Computed values

Crystal  Symmetry  Functional  Result
Pt12InSb3  Fmm2  r2SCAN  5s-projected electron count per Sb site in the occupied bands 1.7; centroid of the occupied Sb 5s PDOS (EF = 0) -10.35 eV; 5p-projected electron count per Sb site in the occupied bands 3.0; centroid of the occupied Sb 5p PDOS (EF = 0) -5.74 eV
Ba2PdZn  R3m  r²SCAN+rVV10  5p-projected electron count per Ba site in the occupied bands 6.0; centroid of the occupied Ba 5p PDOS (EF = 0) -14.34 eV; 4d-projected electron count per Pd site in the occupied bands 9.7; centroid of the occupied Pd 4d PDOS (EF = 0) -3.01 eV; 3d-projected electron count per Zn site in the occupied bands 10; centroid of the occupied Zn 3d PDOS (EF = 0) -7.46 eV
Ca3C3Se  P1  r2SCAN  2p-projected electron count per C site in the occupied bands 3.6; 4p-projected electron count per Se site in the occupied bands 5.4; occupied Se 4p band centre relative to the VBM -3.08 eV
Sc6Mn2Sb  Immm  r2SCAN  3d-projected electron count per Sc site in the occupied bands 1.9; centroid of the occupied Sc 3d PDOS (EF = 0) -1.22 eV; 3d-projected electron count per Mn site in the occupied bands 5.7; centroid of the occupied Mn 3d PDOS (EF = 0) -2.64 eV; 5s-projected electron count per Sb site in the occupied bands 1.6; centroid of the occupied Sb 5s PDOS (EF = 0) -10.16 eV
Ce2AmO6  P-3m1  r2SCAN  5f-projected electron count per Am site in the occupied bands 5.9; centroid of the occupied Am 5f PDOS (EF = 0) -1.39 eV; 2p-projected electron count per O site in the occupied bands 4.6; centroid of the occupied O 2p PDOS (EF = 0) -2.95 eV
Tl2MgCoF6  Fm-3m  r²SCAN+U  2p-projected electron count per F site in the occupied bands 5.7; occupied F 2p band centre relative to the VBM -3.41 eV
Co6Zn2CN  P4/mmm  r2SCAN  3d-projected electron count per Co site in the occupied bands 7.8; centroid of the occupied Co 3d PDOS (EF = 0) -2.03 eV; 3d-projected electron count per Zn site in the occupied bands 10; centroid of the occupied Zn 3d PDOS (EF = 0) -7.10 eV; 2p-projected electron count per C site in the occupied bands 3.5; centroid of the occupied C 2p PDOS (EF = 0) -5.74 eV
SrMnPuO6  P-31c  r²SCAN+U  3d-projected electron count per Mn site in the occupied bands 4.8; occupied Mn 3d band centre relative to the VBM -4.07 eV; 6d-projected electron count per Pu site in the occupied bands 1.5; occupied Pu 6d band centre relative to the VBM -3.78 eV; 5f-projected electron count per Pu site in the occupied bands 4.7; occupied Pu 5f band centre relative to the VBM -1.91 eV
La2Au3InGe4  P-4m2  r2SCAN  5s-projected electron count per In site in the occupied bands 1.1; centroid of the occupied In 5s PDOS (EF = 0) -6.60 eV; 5p-projected electron count per In site in the occupied bands 2.0; centroid of the occupied In 5p PDOS (EF = 0) -4.80 eV; 4s-projected electron count per Ge site in the occupied bands 1.5; centroid of the occupied Ge 4s PDOS (EF = 0) -8.96 eV
AuSn2Te  R3m  r²SCAN+rVV10  5d-projected electron count per Au site in the occupied bands 9.6; centroid of the occupied Au 5d PDOS (EF = 0) -5.06 eV; 5s-projected electron count per Sn site in the occupied bands 1.8; centroid of the occupied Sn 5s PDOS (EF = 0) -6.81 eV; 5p-projected electron count per Sn site in the occupied bands 2.3; centroid of the occupied Sn 5p PDOS (EF = 0) -3.55 eV
HfPd9Ag2  P4/mmm  r2SCAN  5d-projected electron count per Hf site in the occupied bands 2.7; centroid of the occupied Hf 5d PDOS (EF = 0) -3.24 eV; 4d-projected electron count per Pd site in the occupied bands 9.3; centroid of the occupied Pd 4d PDOS (EF = 0) -2.52 eV; 4d-projected electron count per Ag site in the occupied bands 9.8; centroid of the occupied Ag 4d PDOS (EF = 0) -4.32 eV
RbKHfO3  C2/c  r2SCAN  4p-projected electron count per Rb site in the occupied bands 6.0; occupied Rb 4p band centre relative to the VBM -9.97 eV; 3p-projected electron count per K site in the occupied bands 6.0; occupied K 3p band centre relative to the VBM -11.59 eV; 5d-projected electron count per Hf site in the occupied bands 1.9; occupied Hf 5d band centre relative to the VBM -2.14 eV
ScGeTaO6  P42nm  r2SCAN  5d-projected electron count per Ta site in the occupied bands 2.3; occupied Ta 5d band centre relative to the VBM -4.08 eV; 2p-projected electron count per O site in the occupied bands 5.0; occupied O 2p band centre relative to the VBM -2.78 eV
TaNb2W2Mo4  C2/m  r2SCAN  5d-projected electron count per Ta site in the occupied bands 3.9; centroid of the occupied Ta 5d PDOS (EF = 0) -2.12 eV; 4d-projected electron count per Nb site in the occupied bands 4.3; centroid of the occupied Nb 4d PDOS (EF = 0) -2.12 eV; 5d-projected electron count per W site in the occupied bands 4.8; centroid of the occupied W 5d PDOS (EF = 0) -2.59 eV
Sr2RuRh3Si4  P-4m2  r2SCAN  4d-projected electron count per Ru site in the occupied bands 7.7; centroid of the occupied Ru 4d PDOS (EF = 0) -2.53 eV; 4d-projected electron count per Rh site in the occupied bands 8.5; centroid of the occupied Rh 4d PDOS (EF = 0) -3.28 eV; 3p-projected electron count per Si site in the occupied bands 2.9; centroid of the occupied Si 3p PDOS (EF = 0) -3.45 eV
Cu8Au4Ga  Pmm2  r2SCAN  3d-projected electron count per Cu site in the occupied bands 9.8; centroid of the occupied Cu 3d PDOS (EF = 0) -2.83 eV; 5d-projected electron count per Au site in the occupied bands 9.7; centroid of the occupied Au 5d PDOS (EF = 0) -4.93 eV; 4s-projected electron count per Ga site in the occupied bands 1.4; centroid of the occupied Ga 4s PDOS (EF = 0) -6.78 eV
Y6Pd5Zn  Cmmm  r2SCAN  4d-projected electron count per Y site in the occupied bands 2.1; centroid of the occupied Y 4d PDOS (EF = 0) -2.28 eV; 4d-projected electron count per Pd site in the occupied bands 9.3; centroid of the occupied Pd 4d PDOS (EF = 0) -3.39 eV; 3d-projected electron count per Zn site in the occupied bands 9.9; centroid of the occupied Zn 3d PDOS (EF = 0) -7.39 eV
Mg2Pd3Al9  C2/c  r2SCAN  4d-projected electron count per Pd site in the occupied bands 9.3; centroid of the occupied Pd 4d PDOS (EF = 0) -4.70 eV; 3p-projected electron count per Al site in the occupied bands 2.3; centroid of the occupied Al 3p PDOS (EF = 0) -4.00 eV
La2YMgFe  P4/mmm  r2SCAN  3d-projected electron count per Fe site in the occupied bands 7.0; centroid of the occupied Fe 3d PDOS (EF = 0) -1.53 eV
CaMg2Rh2  P4/mbm  r2SCAN  4d-projected electron count per Rh site in the occupied bands 9.0; centroid of the occupied Rh 4d PDOS (EF = 0) -1.61 eV
SrYAu2  P4/mmm  r2SCAN  4d-projected electron count per Y site in the occupied bands 2.3; centroid of the occupied Y 4d PDOS (EF = 0) -2.63 eV; 5d-projected electron count per Au site in the occupied bands 9.7; centroid of the occupied Au 5d PDOS (EF = 0) -4.86 eV
Ti2Mn2Ir2AlSi  P-4m2  r2SCAN  3p-projected electron count per Al site in the occupied bands 2.5; centroid of the occupied Al 3p PDOS (EF = 0) -3.93 eV; 3p-projected electron count per Si site in the occupied bands 3.0; centroid of the occupied Si 3p PDOS (EF = 0) -4.85 eV
C12H9N2O5PV  P21/m  r²SCAN+rVV10  2p-projected electron count per N site in the occupied bands 3.3; occupied N 2p band centre relative to the VBM -5.46 eV; 1s-projected electron count per H site in the occupied bands 0.6; occupied H 1s band centre relative to the VBM -7.12 eV; 3d-projected electron count per V site in the occupied bands 3.0; occupied V 3d band centre relative to the VBM -3.54 eV
C14H12B2O4  P21/c  r²SCAN+rVV10  2p-projected electron count per O site in the occupied bands 4.9; occupied O 2p band centre relative to the VBM -5.05 eV